Calculated properties

Li17MnN6 (Immm) by r2SCAN → formation energy of a 5 nm nanoparticle -0.382 eV/atom